Computed values

r2SCAN predicts that BaNiP [Cmce] has a color coordinate L* of 69, an a* (CIELAB colour) of 7, a colour coordinate b* of 7 and a C* value in CIELAB color space of 10.